Task: estimate the G0W0 with spin-orbit coupling result for Sr(ClO₃)₂ [P2₁].
Answer: computed band gap 8.8 eV

Task: estimate the HSE06 result for CaB₂C₂ [I4/mcm].
Answer: computed band gap 1.0 eV